DFT results

Q: What does DFT (r2SCAN) give for LaEuPt2 [Amm2]?
A: The saturation magnetization is 0.83 T and the spin polarization P at the Fermi energy is 34 %.

Q: What does DFT (r2SCAN) give for Zr4Mo2C3P3 [C2/c]?
A: The molybdenum electric field gradient (V$_{zz}$) is 1.75 ×10²¹ V/m², the asymmetry parameter of the electric field gradient at Mo is 0.66, the magnitude of the Mo quadrupole coupling constant is 0.933 MHz and the highest zero-field quadrupole resonance frequency of the Mo nuclei is 0.261 MHz.

Q: What does r²SCAN+rVV10 give for cubic PdGa [P2$_1$3, no. 198]?
A: The longitudinal sound velocity is 4.85 km/s, the transverse sound velocity is 2.43 km/s and the Debye characteristic temperature is 333 K.

Task: estimate the DFT (r2SCAN) result for tetragonal BaZnAl$_3$ [I4mm, no. 107].
Answer: Fermi-level DOS projected onto Ba 5d orbitals (per eV per Ba atom) 0.42, Fermi-level DOS projected onto Zn 3d orbitals (per eV per Zn atom) 0.010 and Fermi-level DOS projected onto Al 3p orbitals (per eV per Al atom) 0.33